First-principles data

Within DFT-PBE, AcTaO4 [I41/a] is found to have a volume of the conventional unit cell (Z = 4) of 374.2 Å³ and a volume per atom of 15.59 Å³.
AlGe5 [Imm2] was studied in DFT (r2SCAN), where its volume of the conventional unit cell (Z = 2) equals 278.8 Å³ and its volume per atom equals 23.23 Å³.
ordered In2S1.5Te1.5 [Cm] was studied in PBE+D3(BJ), where its volume of the conventional unit cell (20 atoms) equals 537.0 Å³.
TiRu2Ni [P4/mmm] was studied in DFT (r2SCAN), where its volume of the conventional unit cell (4 atoms) equals 52.48 Å³.